Compound & Symmetry & System & Functional & Mean-field Curie temperature from linear-response theory [K] & Paramagnetic Curie temperature θ$_p$ from linear-response theory [K] & Magnon bandwidth from linear-response theory [meV] \\
\hline
Fe4AlGe & C2/m & transition: Curie & r2SCAN linear response & 2037 & 2036 & 893 \\